Calculated properties

PtRh [I4$_{1}$/amd] / DFT (PBEsol) / cell volume V (8 atoms) 114.1 Å³
Pb5S2Se3 [I4/mmm] / hybrid DFT (HSE06) / cell volume V 565.9 Å³ / number of formula units Z 2
Mg2CdZnS4 [Amm2] / DFT (PBEsol) / cell volume V (16 atoms) 355.2 Å³
NiCo [Pm-3m] / PET-OMat-S (machine-learned potential) / cell volume V (2 atoms) 21.89 Å³
BaS$_{6}$SrZr$_{2}$ [P$\bar{6}$m2] / PET-OMat-S (machine-learned potential) / cell volume V 253.4 Å³ / number of formula units Z 1 / volume per atom 25.34 Å³
GdPt [Pnma] / B3LYP / cell volume V (8 atoms) 189.6 Å³
Sr2SmCu2TaO8 [P4/mmm] / DFT (r2SCAN) / cell volume V 177.1 Å³ / number of atoms in the cell 14 / volume per atom 12.65 Å³
CMo$_{3}$ [Immm] / SevenNet-0 (machine-learned potential) / cell volume V 108.3 Å³ / number of formula units Z 2
Ge / PET-OMat-S (machine-learned potential) / cell volume V 191.9 Å³ / number of atoms in the cell 8 / volume per atom 23.99 Å³
AsSeSn$_{3}$Te [P2$_{1}$/m] / r²SCAN+rVV10 / cell volume V 332.4 Å³ / number of atoms in the cell 12
C$_{10}$H$_{5}$ClS$_{3}$ [P$\bar{1}$] / rVV10 / cell volume V 496.7 Å³ / number of atoms in the cell 38
GeO$_{4}$Sn [Cmmm] / WC / cell volume V (12 atoms) 133.3 Å³